Simulation summary

In experiments on bulk RhAsS (phase not stated), the band gap is 1.2 eV. According to HSEsol, the (110) surface of RhAsS (P213) (8.1 Å film) has a calculated band gap of 0.4 eV.

According to r2SCAN+rVV10, Sr3AsBrCl2 (P4/mmm) has an elastic constant (C11) of 87.4 GPa, an elastic constant (C12) of 8.2 GPa, an elastic constant (C13) of 9.4 GPa, an elastic constant (C33) of 91.6 GPa, an elastic constant (C44) of 15.8 GPa and an elastic constant (C66) of 14.9 GPa.

At the r2SCAN+U+rVV10 level, Cu2CrCl6 (P-1) shows a net magnetic moment of 0.2 μB per atom.

According to hybrid DFT (HSE06), ZrPTe (Immm) has a calculated band gap of 0.0 eV.

According to Boltzmann equation in r2SCAN, GdAl(BO3)2 (Ibam) (temperature: 300) (remark: without scattering by spins) has a mean lattice thermal conductivity at 300 K by the Boltzmann equation in r2SCAN of 5.42 W/(m K), a lattice thermal conductivity in r2SCAN at 300 K in the worst direction of 4.31 W/(m K) and a ratio of the lattice thermal conductivity in r2SCAN at 300 K in the best direction to that in the worst of 1.5.

At the r2SCAN+rVV10 level, Cs2SrU2S7 (I4/mmm) shows an electron density of states mass of 11 m_e, an effective density of conduction states at 300 K of 9.1e+20 per cm³, a distance to the next conduction band of its spin of 0.00 eV, a hole density of states mass of 27 m_e, an effective density of valence states at 300 K of 3.5e+21 per cm³ and a distance to the next valence band of its spin of 0.00 eV.

At the DFT (r2SCAN) level, TbNi2Ge2 (I4/mmm) shows a wavelength (dip in reflectance) of 580 nm and a reflectance (dip in reflectance) of 36 %.

According to DFT (r2SCAN), TiPt2Zn (Pmmn) has a states at the Fermi level per eV per atom of its element (Ti 3d) of 0.71, a states at the Fermi level per eV per atom of its element (Pt 5d) of 0.17 and a states at the Fermi level per eV per atom of its element (Zn 3d) of 0.009.

According to DFT (r2SCAN), Ag2P3O9 (P6_3/mcm) has an electrons per atom (filled shells, Ag 4d) of 9.6, a band centre from the Fermi level (filled shells, Ag 4d) of -1.81 eV, an electrons per atom (filled shells, P 3p) of 1.1, a band centre from the Fermi level (filled shells, P 3p) of -7.04 eV, an electrons per atom (filled shells, O 2p) of 5.0 and a band centre from the Fermi level (filled shells, O 2p) of -4.30 eV.

According to DFT (r2SCAN), MnPd2Te2 (Ibam) has a sizes of spin moments (with spin-orbit coupling, Mn) of 3.95 μB.

According to DFT (r2SCAN), Mn2Co2Al7 (C2/m) ((001)-plane biaxial strain: +1%) has a net magnetic moment of 0.6 μB per atom.

At the SOGGA level, Na2NiPd2 (C2/m) shows a density of states within about 0.4 eV of the Fermi level of 1.151 states/eV per atom, a spin polarisation near the Fermi level of -33.76 %, a largest spin moment on one atom of 0.422 μB and an energy of mixing from Na2Pd3 and Na2Ni3 in the Immm structure of -10.54 meV/atom.